Crystal	Space group	Method	Result
Ac2Ni2In	Cmmm	r2SCAN	smallest nickel–nickel separation d_min 2.44 angstrom; dNN(Ac–Ni) 3.10 angstrom; dNN(Ni–In) 3.13 angstrom
NbCoIr	#194	r2SCAN	dNN(Nb–Co) 2.45 angstrom; smallest iridium–iridium separation d_min 2.68 angstrom
La3AuN	Pnma	r2SCAN+rVV10	dNN(La–N) 2.58 angstrom; dNN(La–Au) 3.06 angstrom
YTi3Fe8	#160	r2SCAN	smallest iron–iron separation d_min 2.42 angstrom; dNN(Ti–Fe) 2.79 angstrom; dNN(Y–Fe) 2.89 angstrom